First-principles data

Ba2ZnSe3 (Pnma, no. 62) was studied in r2SCAN, with faces that a learned potential relaxed and DFT didn't, where its formation energy of a 5 nm particle, from slabs that a learned potential relaxed and DFT didn't equals -1.745 eV per atom.